Simulation summary

We ran DFT-r2SCAN on Ac2InCrS6 [P2_1/c] and found that its electron occupation of the 5s subshell per indium atom is 0.9, its indium 5s band centre (filled states only, valence band top at zero) is -6.41 eV, its electron occupation of the 5p subshell per indium atom is 1.5, its electron occupation of the 3d subshell per chromium atom is 4.7, its chromium 3d band centre (filled states only, valence band top at zero) is -1.86 eV and its electron occupation of the 6d subshell per actinium atom is 1.7. We ran r2SCAN+rVV10 on PdAgSb6 [C2/m] and found that its electron occupation of the 4d subshell per palladium atom is 9.2, its centroid of the occupied Pd 4d PDOS (EF = 0) is -3.90 eV, its electron occupation of the 4d subshell per silver atom is 9.7, its centroid of the occupied Ag 4d PDOS (EF = 0) is -5.42 eV, its electron occupation of the 5s subshell per antimony atom is 1.8 and its centroid of the occupied Sb 5s PDOS (EF = 0) is -9.39 eV. We ran r2SCAN+U on Ac3CuMn2O9 [P-3m1] and found that its electron occupation of the 3d subshell per copper atom is 9.4, its centroid of the occupied Cu 3d PDOS (EF = 0) is -3.04 eV, its electron occupation of the 3d subshell per manganese atom is 4.8, its centroid of the occupied Mn 3d PDOS (EF = 0) is -4.64 eV, its electron occupation of the 6d subshell per actinium atom is 1.0 and its centroid of the occupied Ac 6d PDOS (EF = 0) is -4.12 eV. We ran DFT-r2SCAN on Rb2SiTe3O12 [R-3m] and found that its electron occupation of the 5p subshell per tellurium atom is 1.3, its tellurium 5p band centre (filled states only, valence band top at zero) is -6.19 eV, its electron occupation of the 2p subshell per oxygen atom is 5.1 and its oxygen 2p band centre (filled states only, valence band top at zero) is -2.78 eV. We ran DFT-r2SCAN on TiVGeC [P-6m2] and found that its electron occupation of the 4p subshell per germanium atom is 2.9, its centroid of the occupied Ge 4p PDOS (EF = 0) is -3.52 eV, its electron occupation of the 2p subshell per carbon atom is 3.3 and its centroid of the occupied C 2p PDOS (EF = 0) is -4.14 eV. We ran r2SCAN+rVV10 on BaMgAgBi2 [I-4m2] and found that its electron occupation of the 5p subshell per barium atom is 6.0, its centroid of the occupied Ba 5p PDOS (EF = 0) is -14.06 eV, its electron occupation of the 4d subshell per silver atom is 9.9, its centroid of the occupied Ag 4d PDOS (EF = 0) is -4.66 eV, its electron occupation of the 6s subshell per bismuth atom is 1.9 and its centroid of the occupied Bi 6s PDOS (EF = 0) is -10.83 eV. We ran DFT-r2SCAN on Y3RhIr2ZnIn2 [Amm2] and found that its electron occupation of the 3d subshell per zinc atom is 9.9, its centroid of the occupied Zn 3d PDOS (EF = 0) is -7.11 eV, its electron occupation of the 5s subshell per indium atom is 1.2, its centroid of the occupied In 5s PDOS (EF = 0) is -6.16 eV, its electron occupation of the 5p subshell per indium atom is 2.1 and its centroid of the occupied In 5p PDOS (EF = 0) is -2.96 eV. When Ca2Au5Si2 [P4/mmm] is calculated with DFT-r2SCAN, the electron occupation of the 5d subshell per gold atom is 9.7, the centroid of the occupied Au 5d PDOS (EF = 0) is -5.17 eV, the electron occupation of the 3p subshell per silicon atom is 3.3 and the centroid of the occupied Si 3p PDOS (EF = 0) is -4.21 eV. When Ta5Nb4In2 [C2/m] is calculated with DFT-r2SCAN, the electron occupation of the 5d subshell per tantalum atom is 4.0, the centroid of the occupied Ta 5d PDOS (EF = 0) is -1.75 eV, the electron occupation of the 4d subshell per niobium atom is 4.3, the centroid of the occupied Nb 4d PDOS (EF = 0) is -1.76 eV, the electron occupation of the 5s subshell per indium atom is 1.0 and the centroid of the occupied In 5s PDOS (EF = 0) is -6.49 eV. When Ca3YIn2 [Pmc2_1] is calculated with DFT-r2SCAN, the electron occupation of the 4d subshell per yttrium atom is 1.9, the centroid of the occupied Y 4d PDOS (EF = 0) is -1.16 eV, the electron occupation of the 5s subshell per indium atom is 1.5, the centroid of the occupied In 5s PDOS (EF = 0) is -5.27 eV, the electron occupation of the 5p subshell per indium atom is 3.3 and the centroid of the occupied In 5p PDOS (EF = 0) is -1.14 eV. When LaPtSi3 [I4mm] is calculated with DFT-r2SCAN, the electron occupation of the 3p subshell per silicon atom is 2.7 and the centroid of the occupied Si 3p PDOS (EF = 0) is -4.16 eV. We ran r2SCAN+U on Na3Cr3GeO8 [R-3m] and found that its electron occupation of the 3d subshell per chromium atom is 4.1, its chromium 3d band centre (filled states only, valence band top at zero) is -2.06 eV, its electron occupation of the 4s subshell per germanium atom is 0.6, its germanium 4s band centre (filled states only, valence band top at zero) is -7.75 eV, its electron occupation of the 4p subshell per germanium atom is 0.9 and its germanium 4p band centre (filled states only, valence band top at zero) is -5.24 eV. When Sc4NSe2S [P2/m] is calculated with DFT-r2SCAN, the electron occupation of the 3p subshell per sulfur atom is 4.7 and the centroid of the occupied S 3p PDOS (EF = 0) is -5.80 eV. We ran DFT-r2SCAN on Tl2CuAsO4 [P2_1/c] and found that its electron occupation of the 6s subshell per thallium atom is 1.8, its thallium 6s band centre (filled states only, valence band top at zero) is -4.44 eV, its electron occupation of the 6p subshell per thallium atom is 0.7, its thallium 6p band centre (filled states only, valence band top at zero) is -4.08 eV, its electron occupation of the 3d subshell per copper atom is 9.6 and its copper 3d band centre (filled states only, valence band top at zero) is -1.31 eV. When ReMnIr6 [P4/mmm] is calculated with DFT-r2SCAN, the electron occupation of the 5d subshell per rhenium atom is 5.8, the centroid of the occupied Re 5d PDOS (EF = 0) is -4.09 eV, the electron occupation of the 3d subshell per manganese atom is 5.5, the centroid of the occupied Mn 3d PDOS (EF = 0) is -3.03 eV, the electron occupation of the 5d subshell per iridium atom is 7.9 and the centroid of the occupied Ir 5d PDOS (EF = 0) is -3.76 eV. We ran DFT-r2SCAN on Hf6NiTe2 [P-62m] and found that its electron occupation of the 5d subshell per hafnium atom is 3.2, its centroid of the occupied Hf 5d PDOS (EF = 0) is -2.23 eV, its electron occupation of the 3d subshell per nickel atom is 8.7, its centroid of the occupied Ni 3d PDOS (EF = 0) is -2.79 eV, its electron occupation of the 5s subshell per tellurium atom is 1.5 and its centroid of the occupied Te 5s PDOS (EF = 0) is -13.65 eV. We ran DFT-r2SCAN on La2MgNi3Ge4 [P-4m2] and found that its electron occupation of the 5d subshell per lanthanum atom is 2.3, its centroid of the occupied La 5d PDOS (EF = 0) is -2.66 eV, its electron occupation of the 4f subshell per lanthanum atom is 0.2, its centroid of the occupied La 4f PDOS (EF = 0) is -1.69 eV, its electron occupation of the 3d subshell per nickel atom is 8.9 and its centroid of the occupied Ni 3d PDOS (EF = 0) is -1.86 eV. When VCo5Al4 [P4/mmm] is calculated with DFT-r2SCAN, the electron occupation of the 3d subshell per vanadium atom is 3.9, the centroid of the occupied V 3d PDOS (EF = 0) is -2.42 eV, the electron occupation of the 3d subshell per cobalt atom is 8.0, the centroid of the occupied Co 3d PDOS (EF = 0) is -2.12 eV, the electron occupation of the 3p subshell per aluminum atom is 2.4 and the centroid of the occupied Al 3p PDOS (EF = 0) is -4.24 eV. We ran DFT-r2SCAN on Ca4GaSn [C2/c] and found that its electron occupation of the 4s subshell per gallium atom is 1.6, its centroid of the occupied Ga 4s PDOS (EF = 0) is -5.81 eV, its electron occupation of the 4p subshell per gallium atom is 3.5, its centroid of the occupied Ga 4p PDOS (EF = 0) is -1.19 eV, its electron occupation of the 5s subshell per tin atom is 1.7 and its centroid of the occupied Sn 5s PDOS (EF = 0) is -7.22 eV. We ran DFT-r2SCAN on Ti5CuSb3 [P6_3/mcm] and found that its electron occupation of the 5p subshell per antimony atom is 3.7 and its centroid of the occupied Sb 5p PDOS (EF = 0) is -3.96 eV. We ran DFT-r2SCAN on ScHfGe4 [Amm2] and found that its electron occupation of the 4p subshell per germanium atom is 2.8 and its centroid of the occupied Ge 4p PDOS (EF = 0) is -3.44 eV. We ran DFT-r2SCAN on Y2CuAu [Amm2] and found that its electron occupation of the 4d subshell per yttrium atom is 2.1, its centroid of the occupied Y 4d PDOS (EF = 0) is -2.10 eV, its electron occupation of the 3d subshell per copper atom is 9.7, its centroid of the occupied Cu 3d PDOS (EF = 0) is -3.19 eV, its electron occupation of the 5d subshell per gold atom is 9.5 and its centroid of the occupied Au 5d PDOS (EF = 0) is -5.45 eV. We ran DFT-r2SCAN on Sc2SiSb [Cmcm] and found that its electron occupation of the 3d subshell per scandium atom is 1.9, its centroid of the occupied Sc 3d PDOS (EF = 0) is -2.03 eV, its electron occupation of the 3p subshell per silicon atom is 3.1, its centroid of the occupied Si 3p PDOS (EF = 0) is -3.22 eV, its electron occupation of the 5s subshell per antimony atom is 1.6 and its centroid of the occupied Sb 5s PDOS (EF = 0) is -9.50 eV. We ran DFT-r2SCAN on PuPb2 [I4_1/amd] and found that its electron occupation of the 6p subshell per lead atom is 2.3 and its centroid of the occupied Pb 6p PDOS (EF = 0) is -2.15 eV.